Q: What does PET-MAD-S 1.6 (machine-learned potential) give for Ga5Ge (Cmmm)?
A: The conventional cell volume (Z = 2) is 216.0 Å³.

Task: estimate the rev-vdW-DF2 result for InSbSe3 (Cmc21).
Answer: unit-cell volume (20 atoms) 538.8 Å³

Task: estimate the r²SCAN result for Cu3Ag (I4/mmm).
Answer: conventional cell volume 103.5 Å³, number of formula units Z 2 and volume per atom 12.94 Å³

Q: What does rev-vdW-DF2 give for PdCd (Pm-3m)?
A: The unit-cell volume is 34.88 Å³ and the number of formula units Z is 1.

Task: estimate the GGA-PBEsol result for AgSn (P63/mmc).
Answer: volume of the conventional unit cell (4 atoms) 89.88 Å³ and volume per atom 22.47 Å³

Task: estimate the GGA-PBEsol result for CaF2 (Fm-3m).
Answer: unit cell volume (Z = 4) 159.7 Å³ and volume per atom 13.31 Å³

Task: estimate the HSE result for V5Mo2 (I4/mmm).
Answer: volume of the unit cell 190.9 Å³ and number of atoms in the cell 14

Q: What does HSE give for K5CuBi2 (R-3m)?
A: The conventional cell volume (hexagonal axes) is 920.0 Å³ and the number of formula units Z is 3.

Task: estimate the LDA result for CrGe2Se3 (Immm).
Answer: cell volume V (12 atoms) 237.0 Å³ and volume per atom 19.75 Å³

Q: What does LAK give for Ni2AgSn (Fm-3m)?
A: The unit-cell volume (Z = 4) is 245.7 Å³.

Task: estimate the HSE06+D3 result for HfSn2S5Se (Cm).
Answer: unit-cell volume 430.8 Å³, number of atoms in the cell 18 and volume per atom 23.93 Å³

Q: What does r²SCAN give for Ni2CuIn2 (P3m1)?
A: The unit cell volume (Z = 1) is 79.08 Å³.

Task: estimate the CAM-B3LYP result for Sr3GeS (Pm-3m).
Answer: conventional cell volume (5 atoms) 175.0 Å³ and volume per atom 35.00 Å³

Task: estimate the r2SCAN+rVV10 result for C14H12N2O4S (P21).
Answer: conventional cell volume (66 atoms) 650.8 Å³

Q: What does r²SCAN give for DyCuSn (P63mc)?
A: The unit cell volume (6 atoms) is 127.7 Å³.

Task: estimate the HSEsol+SOC result for ScAl2 (P63/mmc).
Answer: cell volume 212.8 Å³ and number of atoms in the cell 12